Computed values

Task: estimate the r²SCAN+rVV10 result for CsAl3F10 (space group C2/m, No. 12).
Answer: mass density 3.74 g/cm^3 and cohesive energy 5.29 eV per atom

Task: estimate the phonons alone in PBEsol, at 300 K result for Nb2N3 (space group P-4m2, No. 115).
Answer: electronic mean free path ℓ at room temperature 4.3 nm

Task: estimate the LDA result for a two-dimensional (2D) nanosheet of ordered Mg0.5Zn0.5Cl2 (space group C2/m, No. 12) (1 layer thick).
Answer: cleavage energy 0.16 J m⁻²

Q: What does rSCAN give for ScGaGeSiO7 (space group P1, No. 1) (remark: doubtful: it includes the strain energy of another functional's geometry)?
A: The ΔE_f is -2.70 eV per atom.

Task: estimate the RPBE against the same mixture result for Li3(N3)Br2 (space group C2/m, No. 12) (compare: mixture).
Answer: ΔE_RPBE vs. competing-phase mixture 79 meV atom⁻¹

Q: What does r²SCAN+rVV10 give for K2PtAs2 (space group Cmcm)?
A: The principal EFG component V_zz at As is 16.75 10²¹ V/m², the field-gradient asymmetry (V_xx − V_yy)/V_zz at the As nucleus is 0.67, the nuclear quadrupole resonance frequency of arsenic-75 is 67.57 MHz and the nuclear quadrupole coupling constant (NQCC) of ⁷⁵As is 125.98 MHz.

Task: estimate the PBE result for delta′-LiAl3 (space group Pm-3m).
Answer: DOS within ~0.2 eV of E_F 0.314 states/eV per atom and mean Fermi speed 12.03 10⁵ m/s

Q: What does r2SCAN give for Ba6Pb2Bi (space group I4mm, No. 107)?
A: The site magnetic moment (max.) is 0.10 μB, the volume magnetization μ_0M is 0.03 T and the abs(P(E_F)) is 91 %.

Task: estimate the r2SCAN result for SrMnRuAs2 (space group P4/nmm, No. 129).
Answer: site magnetic moment (max.) 3.90 μB, volume magnetization μ_0M 0.00 T, abs(P(E_F)) 0.0 % and E(lowest non-FM order) − E(FM) -395 meV per magnetic atom

Task: estimate the r2SCAN result for the H_i defect in DyMg3 (space group Fm-3m, No. 225) (remark: 4f moments left out).
Answer: H–host binding energy for a single guest atom 0.21 eV, effective volume of one added hydrogen atom 0.5 Å³ and change in total cell magnetisation on addition of one hydrogen atom 0.00 μB

Task: estimate the r²SCAN+rVV10, quasi-harmonic to first order result for KNaTe (space group P4/nmm, No. 129).
Answer: mean linear thermal expansion coefficient at room temperature from r2SCAN 29.2 ppm/K, thermodynamic Gruneisen parameter γ_th at room temperature from the r2SCAN meta-GGA 1.40 and (∂P/∂T)_V at room temperature (r2SCAN) 1.64 MPa/K

Q: What does the study of doping limits (r²SCAN, against HSE06's band edges) give for chalcopyrite CuBSe2 (space group I-42d, No. 122)?
A: The p-type doping limit above the VBM is -1.05 eV and the n-type doping limit (E_CBM − E_F) is 1.83 eV.